Computed values

| crystal | symmetry | system | method | remark | result |
|---|---|---|---|---|---|
| AlCaCl5 | C2/c, No. 15 | - | hybrid DFT (HSE06) | - | calculated direct band gap 6.43 eV; calculated band gap with SOC 6.42 eV |
| RbKCs2Te6 | Cm, No. 8 | - | DFT (PBEsol) | - | compression modulus 16 GPa |
| Re2W2Ca2KRbO16 | P2, No. 3 | - | DFT (r2SCAN) | - | mean atomic volume 15 Å^3/atom |
| C22H34N2Ni2O20 | P-1, No. 2 | - | r2SCAN+rVV10 | - | net magnetic moment μ 0.0 μ_B/atom |
| C24H18Cl2N4O2 | P-1 | - | r2SCAN+rVV10 | - | absolute value of eQV_zz/h at the chlorine nucleus 3.99 MHz; highest ν_NQR(Cl) 2.04 MHz |
| Li3NpV2Se6 | P-1 | - | hybrid DFT (HSE06) | - | calculated band gap 1.2 eV |
| 4H-SiC | - | (H_i–P_C) defect complex | hybrid DFT (HSE06) | - | defect magnetic moment μ in the q = +2 state 0 μ_B; defect magnetic moment μ in the q = 0 state 0 μ_B |
| VCaRbCl6 | P312, No. 149 | - | mBEEF | doubtful: it includes the strain energy of another functional's geometry | formation energy from the elements -2.1 eV/atom |
| C16H16N2O4Zn | P2/c | - | r2SCAN+rVV10 | - | energy above the convex hull 174 meV atom⁻¹; cohesive energy per atom 4.97 eV/atom; theoretical density 1.53 g/cm^3 |
| pyrochlore Sn2Gd2O7 | - | Sn 3d core level, reference: white tin, in space group 141 | DFT (r2SCAN) | - | binding energy with respect to the top of the valence band 484.00 eV; core-level shift -0.90 eV; initial-state BE shift -2.65 eV; core-level shift due to final-state effects 1.75 eV |
| ScNiPt2 | I4/mmm | - | DFT (r2SCAN) | - | interband contribution to ε_2 at 0.5 eV 31; interband contribution to ε_2 at 0.75 eV 26; interband contribution to ε_2 at 1 eV 25; interband contribution to ε_2 at 1.25 eV 27; interband contribution to ε_2 at 1.5 eV 29; interband contribution to ε_2 at 2 eV 23 |
| PtSc3O | Pm-3m, No. 221 | - | vdW-DF3-opt2 | - | mean atomic volume 16 Å^3/atom |
| ZnPt2 | P2/m, No. 10 | - | DFT (r2SCAN) | - | platinum 5d occupation number per atom 9.1; band center ε_5d − E_F of occupied Pt states -3.26 eV; zinc 3d occupation number per atom 10; band center ε_3d − E_F of occupied Zn states -7.24 eV |
| Mo2AlRbO8 | P-3m1, No. 164 | - | hybrid DFT (HSE06) | - | calculated band gap 5.4 eV |
| Cr2AuSbO4 | P3, No. 143 | - | r2SCAN+U+rVV10 | - | theoretical density 7.43 g/cm^3; signed distance to the hull of all other phases (positive above) 56 meV atom⁻¹; DOS at E_F 0.09 per eV per atom |
| Ga3Zr2 | Fdd2, No. 43 | - | DFT (r2SCAN) | - | elastic modulus c11 239 GPa; elastic modulus c12 67.0 GPa; elastic modulus c13 57.2 GPa; elastic modulus c22 221 GPa; elastic modulus c23 87.1 GPa; elastic modulus c33 215 GPa |